{"compound": "alpha-GeTe", "method": "PET-OMAD-S (machine-learned potential)", "lowest zone-center optical phonon frequency (negative if imaginary) [1/cm]": 74.02}
{"compound": "Np3Pd2As2Te", "space_group": "R-3m", "method": "PBE", "highest magnetic moment on any atom [μ_B]": 3.87, "magnetisation μ_0M [T]": 0.81, "abs((N_↑ − N_↓)/(N_↑ + N_↓)) at E_F [%]": 95, "min(E_non-FM) − E_FM [meV per magnetic atom]": 22}